DFT results

BaLiBO3 (P2_1/c, No. 14), T = 300 K; r2SCAN; phonon frequency below which 50% of the heat is carried for a grain size of 100 nm 54 cm-1; phonon frequency below which 90% of the heat is carried for a grain size of 100 nm 152 cm-1
RbK2Br3 (P-3m1); r2SCAN+rVV10 (remark: without LO-TO splitting); highest Γ-point phonon frequency 153 cm-1